Calculated properties

formula, symmetry, functional, result
Sr2Rh3O8, "C2/m, No. 12", r²SCAN, maximum spin moment within an atomic sphere 0.47 μ_B
Tl3OCl, "P6_3/mmc, No. 194", HSE, calculated smallest valence-to-conduction band separation at the same k-point 1.99 eV; calculated E_g^SOC 1.78 eV; calculated E_g^dir (with SOC) 1.78 eV
NaAgCu2F8, I-4, r²SCAN shifted to the HSE06 gap, "lowest photon energy with direct absorption coefficient α_dir ≥ 10 μm⁻¹ 1.16 eV; direct contribution to the absorption coefficient at 589 nm 24 per μm; ideal solar cell efficiency η (thickness L = 0.5 μm, direct absorption) 33.5 %"
MgAgGa, "Pmma, No. 51", r²SCAN, V_zz(Ga) 6.42 ×10²¹ V/m²; Ga-site field-gradient asymmetry parameter 0.55; modulus of the gallium nuclear quadrupole coupling e²Qq/h 26.6 MHz; highest pure quadrupole resonance frequency of gallium 13.9 MHz